Calculated properties

Co2Pt2NiAl in P4mm / LDA / magnetic moment 0.53 μB per atom
BaIn(BF4)F2 in P1 / r2SCAN (remark: signs depend on the cell's orientation) / piezoelectric stress coefficient (e11) -0.43 C/m² / piezoelectric stress coefficient (e12) -0.25 C/m² / piezoelectric stress coefficient (e13) -0.01 C/m² / piezoelectric stress coefficient (e14) -0.02 C/m² / piezoelectric stress coefficient (e15) 0.05 C/m² / piezoelectric stress coefficient (e16) -0.04 C/m²
CuMgCr4Se8 in F-43m, calculated at 600 K / r2SCAN / frequency below which heat is carried in 100 nm grains (50%) 51 cm-1 / frequency below which heat is carried in 100 nm grains (90%) 107 cm-1
Sr2AgFe2N3 in C2/c / r²SCAN shifted to the HSE06 gap / calculated onset above band gap 0.20 eV / onset of direct absorption at 10 per μm 1.97 eV / direct absorption at 589 nm 14 per μm / efficiency of an ideal solar cell 0.5 μm thick by direct absorption 27.0 %
Bi10O12(SeO4)3 in C2, holes / HSE06 with spin–orbit coupling (remark: The holes are so heavy that they may hop rather than move in bands, which the calculation assumes) / Seebeck coefficient at 900 K (doping 1e+18 per cm³) 798 μV/K / Seebeck coefficient at 900 K (doping 1e+19 per cm³) 600 μV/K / Seebeck coefficient at 900 K (doping 1e+20 per cm³) 401 μV/K / Seebeck coefficient at 900 K (doping 1e+21 per cm³) 203 μV/K
ordered Mg0.5Hg0.5S in Pmc2_1 / AM05 / electron effective mass 0.17 electron masses
amorphous N27Si27C26H20 (mass density 2.617 g cm⁻³) / r²SCAN+rVV10 (remark: a learned potential made the glass) / Young's modulus 215.686 GPa / mean coordination 3.479 / mean bond length 1.725 Å / formation energy -0.414 eV/atom / pressure 0.774 GPa
CaFeF4 in C2/c / r²SCAN+U / mean phonon frequency (Ca) 231 cm-1 / mean phonon frequency (Fe) 202 cm-1 / mean phonon frequency (F) 273 cm-1
CaPtP2O7 in Imma / r2SCAN / volume 12.7 Å³ per atom
Sr2Pd4BiSb3 in P-4m2 / r2SCAN / plasma frequency 3.77 eV / rms Fermi velocity 5.88 ×10⁵ m/s / resistivity times mean free path 21.6 ×10⁻¹⁶ Ω m² / lowest plasma frequency 2.50 eV / highest plasma frequency 4.27 eV / resistivity times mean free path along best axis 17.2 ×10⁻¹⁶ Ω m²
BeCd4Se3Te2 in Imm2, pressurized to 1 GPa / PBEsol / volume 27.4 Å³ per atom
CrFe2Rh5 in Pbam / r2SCAN / magnetisation 0.60 T / spin polarisation at Fermi level -23 %
Zr3Pt4Sb4 in I-42m / HSE06 with spin–orbit coupling / undoped Seebeck coefficient (a, 600 K) 168 μV/K / undoped Seebeck coefficient (a, 900 K) 91 μV/K / undoped Seebeck coefficient (c, 600 K) -183 μV/K / undoped Seebeck coefficient (c, 900 K) -190 μV/K
Ag2Cr3TaS8 in P1 / r2SCAN / electron effective mass 4.50 electron masses
γ-CuI in F-43m / BLYP / static dielectric constant 9.4; vs expt.: static permittivity 6.5
WPd12Sn3 in P4/mmm / r2SCAN / electrons per atom (filled shells, Sn 5p) 2.5 / band centre from the Fermi level (filled shells, Sn 5p) -4.53 eV
Ca2CrRuO6 in P2_1/c / r²SCAN+U and HSE06 / strongest infrared line 569 cm-1 / strongest infrared line's intensity 2243 km/mol / total infrared intensity 14713 km/mol / highest polar longitudinal frequency 772 cm-1
MnNiIrPt in Pmmm / PBEsol+SOC / density of states within about 0.2 eV of the Fermi level 1.113 states/eV per atom / largest spin moment on one atom 3.102 μB / largest orbital moment on one atom, in size 0.125 μB
Ca3Au2Zn2P4 in P-3m1 / r2SCAN / states at the Fermi level per eV per atom of its element (Ca 3d) 0.086 / states at the Fermi level per eV per atom of its element (Au 5d) 0.009 / states at the Fermi level per eV per atom of its element (Zn 3d) 0.002 / states at the Fermi level per eV per atom of its element (P 3p) 0.025
ZnGa3ON3 in P1, self-trapped hole / r2SCAN (remark: no self-trapped carrier was found) / trapping energy 0.00 eV
Al3BN3P in P3m1 / SCAN (remark: doubtful: it includes the strain energy of another functional's geometry) / formation energy -1.31 eV per atom
BaAgAu in P-6m2 / r2SCAN / formation energy -0.58 eV per atom
Pb3Ho2Sn3S12 in Pmc2_1 / r²SCAN shifted to the HSE06 gap (remark: 4f levels left out) / calculated onset above band gap 0.52 eV / onset of direct absorption at 10 per μm 2.73 eV / direct absorption at 589 nm 2.7 per μm / efficiency of an ideal solar cell 0.5 μm thick by direct absorption 19.3 %
MnFePd2 in P4/mmm, double counting: fixed, bands: pbesol, kelvin: 600 / PBEsol+DMFT at 600 K with a fixed double counting, paramagnetic / paramagnet's gap by DMFT 0.0 eV / paramagnet's largest lasting local moment along one axis by DMFT 3.92 μB / largest instantaneous local moment along one axis by DMFT 4.02 μB
La2Np2O7 in Fd-3m / r2SCAN / effective density of valence states at 300 K 1.3e+21 per cm³ / distance to the next valence band of its spin 0.00 eV / distance to the valence top of the other spin 2.71 eV
ruthenarsenite (ruthenium monoarsenide), 99Ru Mössbauer spectrum / r2SCAN / isomer shift against Ru metal (Ru) -0.66 mm/s / quadrupole coupling (Ru) 0.51 mm/s / field gradient Vzz (Ru) 6.59 ×10²¹ V/m² / field gradient's asymmetry (Ru) 0.69
Sn2TeAt2 in R-3m, calculated at 300 K / r²SCAN+rVV10 / cubic forces at classical thermal displacements percent of harmonic 26 / four phonon percent of heat carrying phonons scattering 12 / tunnelling percent of conductivity 13
Ca3Pd2 in R-3 / r2SCAN / interband ε2 (0.5 eV) 70 / interband ε2 (0.75 eV) 48 / interband ε2 (1 eV) 34 / interband ε2 (1.25 eV) 26 / interband ε2 (1.5 eV) 17 / interband ε2 (2 eV) 8.6
Ca2GeS4 in Ama2 / r2SCAN (remark: has imaginary modes; without LO-TO splitting) / highest zone-center phonon 409 cm⁻¹
Zn3Ta2O8 in C2/c, gap: G0W0, wavelength: 589, thickness: 500 / r2SCAN / calculated Kane energy of the transition across the least direct gap 0.00 eV
TaMoW6 in Cmmm / r2SCAN / density 17.82 g/cm³ / mean distance to the nearest neighbour 2.749 Å / lattice constant a 6.360 Å / lattice constant b 8.995 Å / lattice constant c 4.496 Å / mean distance from the Mo site to its 8 nearest neighbours 2.749 Å
CuInF6 in C2/m / r²SCAN+rVV10 / volume 12.2 Å³ per atom